formula & space group & theory & result \\
\hline
ordered Hf$_{0.5}$Zr$_{0.5}$GeO$_{4}$ & I$\bar{4}$m2 & PBEsol & volume of the unit cell 280.0 Å³; number of atoms in the cell 24; volume per atom 11.67 Å³ \\
Sr2Mn3As2O2 & I-4m2 & SOGGA & volume of the unit cell 290.6 Å³; number of formula units Z 2; volume per atom 16.15 Å³ \\